At the r2SCAN shifted to the HSE06 gap level, K2TaF7 (potassium tantalum fluoride) (Pnma, #62) shows a photon energy hν at the 1 per micron onset of direct absorption of 8.09 eV, a calculated E_onset − E_g of 0.10 eV, a photon energy hν at the 10 per micron onset of direct absorption of 8.67 eV, an optical absorption coefficient for vertical transitions at a wavelength of 589 nm of 0.00 per μm and an ideal PCE at 0.5 μm absorber thickness (direct transitions only) of 0.0 %. According to r2SCAN shifted to the HSE06 gap with spin–orbit coupling, CaHAt (P4/nmm, #129) has a photon energy hν at the 1 per micron onset of direct absorption of 3.33 eV, a calculated E_onset − E_g of 0.46 eV, a photon energy hν at the 10 per micron onset of direct absorption of 3.67 eV, an optical absorption coefficient for vertical transitions at a wavelength of 589 nm of 0.00 per μm and an ideal PCE at 0.5 μm absorber thickness (direct transitions only) of 1.8 %. At the r2SCAN shifted to the HSE06 gap level, CaPu(PO4)2 (C2/m, #12) shows a photon energy hν at the 1 per micron onset of direct absorption of 3.17 eV, a calculated E_onset − E_g of 0.42 eV, a photon energy hν at the 10 per micron onset of direct absorption of 4.45 eV, an optical absorption coefficient for vertical transitions at a wavelength of 589 nm of 0.00 per μm and an ideal PCE at 0.5 μm absorber thickness (direct transitions only) of 2.7 %. At the r2SCAN+U shifted to the HSE06 gap level, U(PO4)Cl (Cmcm) shows a photon energy hν at the 1 per micron onset of direct absorption of 3.14 eV, a calculated E_onset − E_g of 0.04 eV, a photon energy hν at the 10 per micron onset of direct absorption of 4.80 eV, an optical absorption coefficient for vertical transitions at a wavelength of 589 nm of 0.00 per μm and an ideal PCE at 0.5 μm absorber thickness (direct transitions only) of 2.8 %. According to r2SCAN shifted to the HSE06 gap, CsGaSn2F8 (P-1) has a photon energy hν at the 1 per micron onset of direct absorption of 4.29 eV, a calculated E_onset − E_g of 0.27 eV, a photon energy hν at the 10 per micron onset of direct absorption of 4.31 eV, an optical absorption coefficient for vertical transitions at a wavelength of 589 nm of 0.00 per μm and an ideal PCE at 0.5 μm absorber thickness (direct transitions only) of 0.0 %. According to r2SCAN+rVV10 shifted to the HSE06 gap, Na3LiTl4Br8 (sodium lithium thallium bromide) (R-3m, #166) has a photon energy hν at the 1 per micron onset of direct absorption of 3.95 eV, a calculated E_onset − E_g of 0.72 eV, a photon energy hν at the 10 per micron onset of direct absorption of 4.43 eV, an optical absorption coefficient for vertical transitions at a wavelength of 589 nm of 0.00 per μm and an ideal PCE at 0.5 μm absorber thickness (direct transitions only) of 0.1 %. At the r2SCAN+rVV10 shifted to the HSE06 gap level, C14H18F4I2N2S2 (P-1, #2) shows a photon energy hν at the 1 per micron onset of direct absorption of 4.31 eV, a calculated E_onset − E_g of 0.08 eV, a photon energy hν at the 10 per micron onset of direct absorption of 4.92 eV, an optical absorption coefficient for vertical transitions at a wavelength of 589 nm of 0.00 per μm and an ideal PCE at 0.5 μm absorber thickness (direct transitions only) of 0.0 %. At the r2SCAN+rVV10 shifted to the HSE06 gap level, β-glycine (C2H5O2N) (P21) shows a photon energy hν at the 1 per micron onset of direct absorption of 7.13 eV, a calculated E_onset − E_g of 0.13 eV, a photon energy hν at the 10 per micron onset of direct absorption of 7.67 eV, an optical absorption coefficient for vertical transitions at a wavelength of 589 nm of 0.00 per μm and an ideal PCE at 0.5 μm absorber thickness (direct transitions only) of 0.0 %. According to r2SCAN+rVV10 shifted to the HSE06 gap, Zn(IO3)2·2H2O (P-1, #2) has a photon energy hν at the 1 per micron onset of direct absorption of 5.22 eV, a calculated E_onset − E_g of 0.45 eV, a photon energy hν at the 10 per micron onset of direct absorption of 5.38 eV, an optical absorption coefficient for vertical transitions at a wavelength of 589 nm of 0.00 per μm and an ideal PCE at 0.5 μm absorber thickness (direct transitions only) of 0.0 %. At the r2SCAN shifted to the HSE06 gap level, TaO(AsO4) (Pnma, #62) shows a photon energy hν at the 1 per micron onset of direct absorption of 4.79 eV, a calculated E_onset − E_g of 0.04 eV, a photon energy hν at the 10 per micron onset of direct absorption of 5.67 eV, an optical absorption coefficient for vertical transitions at a wavelength of 589 nm of 0.00 per μm and an ideal PCE at 0.5 μm absorber thickness (direct transitions only) of 0.0 %. At the r2SCAN+rVV10 shifted to the HSE06 gap level, C14H16CuF6N8O6S2 (P-1, #2) shows a photon energy hν at the 1 per micron onset of direct absorption of 4.19 eV, a calculated E_onset − E_g of 0.14 eV, a photon energy hν at the 10 per micron onset of direct absorption of 6.80 eV, an optical absorption coefficient for vertical transitions at a wavelength of 589 nm of 0.00 per μm and an ideal PCE at 0.5 μm absorber thickness (direct transitions only) of 0.0 %. According to r2SCAN+U shifted to the HSE06 gap, BaFe2Nb2(PO4)6 (P21/c, #14) has a photon energy hν at the 1 per micron onset of direct absorption of 4.09 eV, a calculated E_onset − E_g of 0.06 eV, a photon energy hν at the 10 per micron onset of direct absorption of 4.56 eV, an optical absorption coefficient for vertical transitions at a wavelength of 589 nm of 0.00 per μm and an ideal PCE at 0.5 μm absorber thickness (direct transitions only) of 0.0 %. According to r2SCAN shifted to the HSE06 gap, Sm2Bi2Ti3O12 (I4/mmm) (remark: 4f levels left out) has a photon energy hν at the 1 per micron onset of direct absorption of 4.60 eV, a calculated E_onset − E_g of 0.94 eV, a photon energy hν at the 10 per micron onset of direct absorption of 5.07 eV, an optical absorption coefficient for vertical transitions at a wavelength of 589 nm of 0.00 per μm and an ideal PCE at 0.5 μm absorber thickness (direct transitions only) of 0.0 %.